Crystal	Space group	Functional	Result
trigonal SnSbBr	P3m1, trigonal	DFT-LDA	volume of the conventional unit cell (3 atoms) 90.31 Å³
Li3PrPm2Te6	C2/m	r2SCAN+rVV10	volume of the conventional unit cell (Z = 2) 720.5 Å³; volume per atom 30.02 Å³
cubic Ba$_2$AuP	Fm$\bar{3}$m, cubic	r2SCAN+D3(BJ)-ATM+SOC	volume of the conventional unit cell 480.4 Å³; number of formula units Z 4
orthorhombic YPtGa$_2$	Cmcm, orthorhombic	r2SCAN meta-GGA	volume of the conventional unit cell 293.0 Å³; number of atoms in the cell 16
orthorhombic Zn$_5$SSe$_2$Te$_2$	Imm2, orthorhombic	r2SCAN meta-GGA	volume of the conventional unit cell 485.6 Å³; number of formula units Z 2
L12 scandium trialuminide	-	MACE-MPA-0 (machine-learned potential)	volume of the conventional unit cell (Z = 1) 69.20 Å³
ferroelectric LiNbO3	R3c	DFT (PBEsol)	volume of the conventional unit cell (hexagonal axes, 30 atoms) 315.6 Å³
orthorhombic KNaMg$_2$H$_2$F$_4$	Immm, orthorhombic	PBE0	volume of the conventional unit cell (40 atoms) 485.6 Å³
Ta2S5	P21/m	r2SCAN+rVV10	volume of the conventional unit cell 546.8 Å³; number of formula units Z 4
rhombohedral Ge$_6$PbSe$_8$	R$\bar{3}$, rhombohedral	rev-vdW-DF2	volume of the conventional unit cell (hexagonal axes) 1167 Å³; number of formula units Z 3
trigonal GaScN$_2$	P3m1, trigonal	DFT (PBEsol)	volume of the conventional unit cell (4 atoms) 51.15 Å³; volume per atom 12.79 Å³
hexagonal YRh$_3$Si$_2$	P6/mmm, hexagonal	r2SCAN meta-GGA	volume of the conventional unit cell (Z = 1) 95.16 Å³
monoclinic Bi$_4$SeS$_5$	P2$_1$/m, monoclinic	DFT (PBEsol)	volume of the conventional unit cell 495.2 Å³; number of formula units Z 2
rhombohedral Rb$_2$O$_6$IBr	R3m, rhombohedral	r2SCAN meta-GGA	volume of the conventional unit cell (hexagonal axes) 554.1 Å³; number of atoms in the cell 30; volume per atom 18.47 Å³
tetragonal W$_2$NiAl$_5$	P4/mmm, tetragonal	DFT (PBE)	volume of the conventional unit cell 116.8 Å³; number of formula units Z 1; volume per atom 14.60 Å³
monoclinic NaO$_2$F$_2$	C2/m, monoclinic	HSE06 hybrid DFT	volume of the conventional unit cell 129.8 Å³; number of formula units Z 2
cubic Pd$_4$C	Pm$\bar{3}$m, cubic	r2SCAN meta-GGA	volume of the conventional unit cell (5 atoms) 68.88 Å³
MgZnO2	I41/amd	DFT (PBEsol)	volume of the conventional unit cell 152.6 Å³; number of formula units Z 4
tetragonal NbNi$_2$Rh	P4/mmm, tetragonal	r2SCAN meta-GGA	volume of the conventional unit cell (Z = 1) 51.64 Å³; volume per atom 12.91 Å³
Zr6PtSi2	P-62m	optB88-vdW	volume of the conventional unit cell 180.2 Å³; number of formula units Z 1
triclinic C$_{15}$H$_9$F$_5$N$_2$O$_2$SSe	P$\bar{1}$, triclinic	r2SCAN+rVV10	volume of the conventional unit cell 758.8 Å³; number of formula units Z 2
tetragonal HfGeO$_4$ (hafnium germanate)	P$\bar{4}$m2, tetragonal	SevenNet-0 (machine-learned potential)	volume of the conventional unit cell (Z = 1) 65.12 Å³
tetragonal Y$_4$SbS$_3$	I4/mmm, tetragonal	AM05	volume of the conventional unit cell (Z = 2) 362.3 Å³
Cu2O(SO4)	Fddd	HSE06 hybrid DFT	volume of the conventional unit cell (64 atoms) 718.7 Å³
Tl2SmErSe4	P2/m	r2SCAN+rVV10	volume of the conventional unit cell 229.9 Å³; number of atoms in the cell 8
monoclinic Cu$_{13}$Mg$_6$Co$_3$RhSb$_3$O$_{26}$	C2, monoclinic	r2SCAN+U	volume of the conventional unit cell (Z = 2) 1176 Å³
tetragonal GeSi$_7$	P$\bar{4}$m2, tetragonal	PET-OMAD-S (machine-learned potential)	volume of the conventional unit cell 162.6 Å³; number of formula units Z 1; volume per atom 20.32 Å³
orthorhombic Ba$_2$GdInSe$_5$	Cmc2$_1$, orthorhombic	r2SCAN+rVV10	volume of the conventional unit cell (36 atoms) 1076 Å³
orthorhombic CdMg$_3$O$_4$	Cmmm, orthorhombic	DFT (PBEsol)	volume of the conventional unit cell (16 atoms) 166.0 Å³
tetragonal Hf$_3$C$_2$N	I4/mmm, tetragonal	HSE06 hybrid DFT	volume of the conventional unit cell 146.3 Å³; number of atoms in the cell 12
LaThSc2Bi2Sb2	R-3m	r2SCAN meta-GGA	volume of the conventional unit cell (hexagonal axes) 730.1 Å³; number of formula units Z 3
trigonal BaPb$_2$	P$\bar{3}$m1, trigonal	HSE12s	volume of the conventional unit cell 113.5 Å³; number of atoms in the cell 3; volume per atom 37.84 Å³